Simulation summary

* TiNb<sub>4</sub>O<sub>5</sub> [P4/mmm, #123]: DFT-PBEsol magnetization M 0.00 μB/atom
* VAgAu<sub>6</sub> [P4/mmm, #123]: DFT-r2SCAN magnetization M 0.00 μB/atom
* V<sub>2</sub>SiO<sub>5</sub> [Fddd, #70]: r2SCAN+U magnetization M 0.00 μB/atom
* MnTaSe3 [P21/m], at 1 GPa: DFT-HSE06 magnetization M 0.00 μB/atom
* Sr<sub>2</sub>LaMn<sub>2</sub>O<sub>7</sub> [I4mm, #107], ferromagnetic (110) planes stacked antiferromagnetically: DFT-r2SCAN magnetization M 0.00 μB/atom
* La<sub>2</sub>CrGa<sub>6</sub> [Fm-3m, #225]: DFT-r2SCAN magnetization M 0.00 μB/atom
* LaTiBN [P4/nmm, #129]: r2SCAN+rVV10 magnetization M 0.38 μB/atom
* TaFe<sub>4</sub>In [F-43m, #216]: DFT-r2SCAN magnetization M 1.34 μB/atom
* TaWCr<sub>2</sub>C<sub>4</sub> [C2/m, #12], lattice parameters set to TaWV<sub>2</sub>C<sub>4</sub> values: DFT-HSE06 magnetization M 0.60 μB/atom
* GdSH [P-6m2, #187]: DD-r2SCANH magnetization M 2.33 μB/atom
* BiCo<sub>2</sub>F<sub>9</sub> [P321, #150]: DFT-PBEsol magnetization M 0.63 μB/atom
* Ru<sub>2</sub>CoCuAl<sub>4</sub>(110) slab [P4mm, #99], 4.2 Å thick: LDA+SOC (remark: doubtful) magnetization M 0.01 μB/atom